Computed values

Task: estimate the r2SCAN+U result for CH3CeO7S (space group P4_1, No. 76).
Answer: formation energy per atom -1.86 eV atom⁻¹

Task: estimate the r2SCAN result for Be2PN3 (space group Cmc2_1, No. 36) (under 2.5 GPa).
Answer: first-shell P bond distance (max.) 1.697 Å and dilatation ΔV/V -1.053 %

Task: estimate the r2SCAN with HSE06 band edges result for substitutional Nd on the Sr site in tetragonal strontium magnesium tungstate (growth conditions giving the lowest defect formation energy) (remark: further charges may be stable).
Answer: E_f(q = +1, E_F = E_VBM) -3.40 eV and E_f(q = 0, E_F = E_VBM) 0.29 eV

Task: estimate the r2SCAN+U result for K3Mn2O8 (space group C2/m, No. 12).
Answer: calculated density 2.95 g cm⁻³

Task: estimate the r2SCAN+rVV10 result for InAsS3 (space group Pnma, No. 62).
Answer: m*_DOS (electrons) 1.2 m₀, effective density of states at the conduction band edge at 300 K 3.2e+19 per cm³, E_CB2 − E_CB1 0.05 eV, hole eff. mass 1.3 m₀, m_h* (DOS) 5.4 m₀ and N_V (300 K) 3.2e+20 per cm³

Q: What does r2SCAN+rVV10 give for Na8LiV4Mn3H24 (space group Pm-3m, No. 221)?
A: The formation energy per atom is -0.23 eV atom⁻¹.

Task: estimate the r2SCAN+rVV10 result for C10H10O5Pb (space group P-1, No. 2).
Answer: average electron effective mass 1.80 m₀

Task: estimate the r2SCAN+rVV10 and r2SCAN result for Cd4BeSe5 (space group I-4).
Answer: centre of the most intense infrared absorption band 446 cm^-1, integrated molar absorption coefficient of the strongest IR band 872 km/mol, total infrared intensity 2417 km/mol and highest LO frequency of the IR-active modes 462 cm^-1

Q: What does HISS give for ordered ZnS0.75Te0.25 (space group Amm2, No. 38)?
A: The volume per atom is 21.7 Å³/atom.

Q: What does HSE06 give for Cr2XeF10 (space group P-1, No. 2)?
A: The magnitude of the largest Cr magnetic moment within atomic spheres is 1.57 μ_B.

Task: estimate the r2SCAN result for VFeSb (space group F-43m, No. 216).
Answer: local magnetic moment on V 1.55 μ_B and local magnetic moment on Fe -1.81 μ_B

Task: estimate the HSE06 result for the copper interstitial defect at the interface formed by GaAs on the (001) face of germanium (2D concentration of 1.55×10¹⁴ atoms per cm²) (remark: another sort of site lies lower).
Answer: E_seg (from bulk Ge) -0.09 eV, energy of segregation to the interface from within GaAs -0.33 eV and partition energy in GaAs relative to Ge 0.24 eV

Task: estimate the PBEsol result for Ca2HfVSb4 (space group P2/m) (on the lattice of Ca2HfZrSb4).
Answer: lowest Γ-point phonon frequency excluding acoustic modes (imaginary reported as negative) 46.14 cm^-1

Q: What does r2SCAN+rVV10 give for Ho6ZnSe4 (space group Cmcm, No. 63)?
A: The formation energy per atom is -1.54 eV atom⁻¹.

Q: What does r2SCAN give for La2Mg4PdCu (space group Amm2)?
A: The rigidity modulus is 26.6 GPa, the Young's modulus is 68.3 GPa, the Poisson ratio is 0.28, the calculated density is 4.79 g cm⁻³, the B is 52.3 GPa and the universal anisotropy index A^U is 1.1.

Q: What does r2SCAN shifted to the HSE06 gap give for CsK2TcO4 (space group I-42m)?
A: The ordinary refractive index at 589 nm is 1.84 and the refractive index at 589 nm for light polarized along c is 1.79.